formula & space group & system & theory & result \\
\hline
Mn6CoNi & P4/mmm & - & r2SCAN & real part ε$_{1}$ of the complex permittivity for 633 nm light 1.2; Im(ε) at 633 nm 37 \\
TbMg(110) on top of tetragonal PbTiO$_{3}$(100) & - & - & r2SCAN+rVV10 & minimum distance across the interface d$_{min}$ 2.01 Å; interfacial dipole 0.0619 eV \\
O$_{9}$PbSn$_{2}$Sr$_{3}$ & P-3m1 & - & HSE06 & V/N 13.9 Å3/atom \\
BaCa$_{2}$F$_{6}$ & C2/m & - & r2SCAN+SOC & magnitude of the valence-band spin splitting 0.00 meV; k-linear spin-splitting coefficient of the valence band 0.00 eV Å; CB spin splitting 0.00 meV; linear spin-splitting coefficient of the conduction band 0.00 eV Å \\
RbAgHfTeSe2 & P21/m & - & r2SCAN+rVV10 & Rb 4p PDOS per atom integrated over occupied states 6.0; occupied Rb 4p band center relative to the valence band maximum -12.00 eV; Ag 4d PDOS per atom integrated over occupied states 9.8; occupied Ag 4d band center relative to the valence band maximum -4.97 eV; Hf 5d PDOS per atom integrated over occupied states 2.7; Te 5s PDOS per atom integrated over occupied states 1.8 \\
BaDyFe4O7 & P21 & - & r2SCAN+U & incompressibility 118 GPa \\
Y2Pd4ZnSi3 & P-4m2 & - & r2SCAN & average QTAIM atomic volume of Y 15.4 Å^3; average QTAIM atomic volume of Pd 20.6 Å^3; average QTAIM atomic volume of Zn 13.5 Å^3; average QTAIM atomic volume of Si 15.4 Å^3 \\
Be$_{4}$C$_{3}$Si & R-3m & - & r2SCAN & calculated band gap E$_{g}$ 1.48 eV \\
MnO$_{5}$Se$_{2}$ & Pbcn & - & r2SCAN+U & mean phonon frequency ⟨ω⟩ for Mn atoms 184 cm-1; mean phonon frequency ⟨ω⟩ for Se atoms 245 cm-1; mean phonon frequency ⟨ω⟩ for O atoms 409 cm-1 \\
FeGaPdTi & F-43m & - & r2SCAN & density of states at the Fermi level 0.43 per eV per atom \\
Sr3BiN & Pm-3m & holes & HSE06+SOC & Seebeck coefficient (1e+18 cm⁻³ doping, 600 K) 411 uV/K; Seebeck coefficient (1e+19 cm⁻³ doping, 600 K) 225 uV/K; Seebeck coefficient (1e+20 cm⁻³ doping, 600 K) 87 uV/K \\
F-43m ScNiSb(110) on Pa-3 SrN2O6(110) & - & - & r2SCAN+rVV10 with HSE06 band edges & E$_{v}$(ScNiSb) - E$_{v}$(SrN$_{2}$O$_{6}$) 5.15 eV; E$_{c}$(ScNiSb) - E$_{c}$(SrN$_{2}$O$_{6}$) -0.27 eV \\
Cl$_{6}$Na$_{2}$PbV & R3 & - & r2SCAN+SOC & spin contribution to the magnetization 0.14 T \\
GeTa2O6 & Cc & - & r2SCAN & C$_{11}$ 218 GPa; C$_{12}$ 82.7 GPa; C$_{13}$ 58.3 GPa; C$_{22}$ 219 GPa; C$_{23}$ 97.1 GPa; C$_{33}$ 218 GPa \\
Fr2S2 & Immm & - & r2SCAN+rVV10 & distance between nearest sulfur atoms 2.11 Å; shortest Fr–S bond length 3.53 Å \\
AcCrO$_{6}$Sb & Cc & - & HSE06 & magnitude of the largest Cr magnetic moment within atomic spheres 1.69 μB \\